In experiments on TiRu (Pm-3m), the superconducting temperature is 1.07 K (B2). At the anisotropic Eliashberg theory in r2SCAN level, B2 TiRu [Pm-3m] shows a Tc (anisotropic Eliashberg, r2SCAN) of 0.0 K.